| Compound | Symmetry | Method | Bulk modulus B_0 [GPa] |
|---|---|---|---|
| NiRhSe4 | P21/c | r2SCAN | 92 |
| MgScIrRh | F-43m | r2SCAN | 155 |
| NbSiO4 | Pnma | r2SCAN | 133 |
| Ta4Nb5 | P-3m1 | r2SCAN | 189 |
| NiZrGeAs | P4/nmm | PBEsol | 143 |
| Sn2P2Se6 | P21/c | r2SCAN+rVV10 | 25 |
| Ca2PtIn | P4/mmm | r2SCAN | 49 |
| AlGaS2 | Cm | PET-OMAD-S+D3(BJ) (machine-learned potential) | 42 |
| MgSc2ZrN4 | I-42m | PBEsol | 138 |
| Hf3GeO8 | P-43m | r2SCAN | 248 |
| SrPdAs | I41md | r2SCAN | 74 |
| Tl3LaO6 | P21/m | r2SCAN | 127 |
| Cd2HgZn2Se5 | R3m | SevenNet-l3i5 (machine-learned potential) | 48 |
| TbOs2 | P63/mmc | r2SCAN | 226 |
| ZrTe3 | P21/m | r2SCAN+D4 | 29 |
| LaHfBiO6 | P312 | MACE-MPA-0 (machine-learned potential) | 119 |